First-principles data

La2Ta2O5Se2 (I4/mmm, no. 139) by DFT (r2SCAN) => net spin moment μS from a spin-orbit calculation 0.00 μB per formula unit
NiVTe (P-3m1, no. 164) by r2SCAN+rVV10 => net spin moment μS from a spin-orbit calculation 0.15 μB per formula unit
Hf4Ni15Ga (P4/mmm, no. 123) by DFT (r2SCAN) => net spin moment μS from a spin-orbit calculation 0.28 μB per formula unit
K4AgPu3O12 (C2/m, no. 12) by r2SCAN+U => net spin moment μS from a spin-orbit calculation 4.70 μB per formula unit
Pa(SO4)3 (P63/m, no. 176) by DFT (r2SCAN) => net spin moment μS from a spin-orbit calculation 1.00 μB per formula unit
Ac5Pd2O12 (C2/m, no. 12) by DFT (r2SCAN) => net spin moment μS from a spin-orbit calculation 0.85 μB per formula unit
Ba8Pt2Ag3 (C2/m, no. 12) by DFT (r2SCAN) => net spin moment μS from a spin-orbit calculation 0.70 μB per formula unit
Tl2BiW3O12 (R-3m, no. 166) by DFT (r2SCAN) => net spin moment μS from a spin-orbit calculation 0.71 μB per formula unit
TiBiH (P4/nmm) by r2SCAN+rVV10 => net spin moment μS from a spin-orbit calculation 0.07 μB per formula unit
Hf3CuZn2 (P4/mmm) by DFT (r2SCAN) => net spin moment μS from a spin-orbit calculation 0.59 μB per formula unit
Sc9Sn3C2 (P-3m1, no. 164) by DFT (r2SCAN) => net spin moment μS from a spin-orbit calculation 3.27 μB per formula unit
Nb6InSn (Pm-3, no. 200) by DFT (r2SCAN) => net spin moment μS from a spin-orbit calculation 0.01 μB per formula unit
Ba12Pd6Au (Im-3, no. 204) by DFT (r2SCAN) => net spin moment μS from a spin-orbit calculation 2.86 μB per formula unit
La6IrAu2 (P21/c) by DFT (r2SCAN) => net spin moment μS from a spin-orbit calculation 0.60 μB per formula unit
Rb2GaTe3O12 (R-3m, no. 166) by DFT (r2SCAN) => net spin moment μS from a spin-orbit calculation 1.00 μB per formula unit
Ta4Nb3Co6 (R-3m, no. 166) by DFT (r2SCAN) => net spin moment μS from a spin-orbit calculation 1.12 μB per formula unit
TaNi15Sb4 (P4/mmm, no. 123) by DFT (r2SCAN) => net spin moment μS from a spin-orbit calculation 1.76 μB per formula unit
Sr4BiTe3 (Pm-3m, no. 221) by r2SCAN+rVV10 => net spin moment μS from a spin-orbit calculation 0.06 μB per formula unit
Bi3MgZn2O8 (P-1) by DFT (r2SCAN) => net spin moment μS from a spin-orbit calculation 0.65 μB per formula unit
Y5Sn3 (P63/mcm, no. 193) by DFT (r2SCAN) => net spin moment μS from a spin-orbit calculation 0.58 μB per formula unit
Sc6PtAs2 (P-62m, no. 189) by DFT (r2SCAN) => net spin moment μS from a spin-orbit calculation 4.61 μB per formula unit
La4GeSbN (Cmcm, no. 63) by r2SCAN+rVV10 => net spin moment μS from a spin-orbit calculation 1.18 μB per formula unit
Na5TeO6 (C2/m, no. 12) by DFT (r2SCAN) => net spin moment μS from a spin-orbit calculation 1.00 μB per formula unit